Computed values

We ran HSE06@PBE on YGaN2 (#115) and found that its theoretical minimum direct energy gap is 2.963 eV. We ran hybrid DFT (HSE06) on ordered Ge0.25Si0.75 (#115) and found that its theoretical minimum direct energy gap is 1.419 eV. When cubic diamond (C) is calculated with DFT (r2SCAN), the theoretical minimum direct energy gap is 5.848 eV. As measured, it has a smallest direct gap of 7.0 eV (diamond, approximate, optical spectrum threshold). When zircon-type LuVO4 (#141) is calculated with DFT (r2SCAN), the theoretical minimum direct energy gap is 3.258 eV. Experimentally, it has a band gap of 3.8 eV (single crystal). When half-Heusler ScNiSb (+1.2% uniaxial strain along [001]) is calculated with DFT (PBEsol), the theoretical minimum direct energy gap is 1.274 eV. When AlN is calculated with HSE06@PBE, the theoretical minimum direct energy gap is 5.525 eV. Experiment gives it a band gap of 5.9 eV (hexagonal, 293 K). We ran r2SCAN+rVV10 on ordered Mg0.5Cd0.5Se (#166) (on the lattice of MgZnSe2) and found that its theoretical minimum direct energy gap is 1.472 eV. When TaNb2P3 (Fdd2) (+3% shear strain between [010] and [001]) is calculated with PBE0 (remark: doubtful: the step to a band edge, which was taken from another method's bands, may not hold here), the theoretical minimum direct energy gap is 0.784 eV.